Compound; Space group; Functional; Remark; Result
Ni3CdGe4O8; Pm; PW91; not the ground state; total magnetic moment per formula unit 6.00 μ_B
NiMn10N8; C2/m; r2SCAN; -; net moment 0.00 μB/formula unit
Fe2Co; P-3m1; r²SCAN+rVV10; -; net magnetic moment 7.22 μB per formula unit
BaSiF6 (barium hexafluorosilicate); R-3m; r2SCAN; -; net moment 0.00 μB/formula unit
Zn2TiSnN4; Pmn2_1; r2SCAN; -; total magnetic moment per formula unit 0.00 μB
GdZn2Al2; Fmmm; r2SCAN; another spin order may be lower; magnetic moment 7.15 μB per formula unit
Ce3AmZr4O14; R-3m; r²SCAN+U; -; total magnetic moment per formula unit 9.00 μ_B
La7PmBi7O29(IO3); P1; r2SCAN; 4f moments left out; total spin moment 0.00 μB per formula unit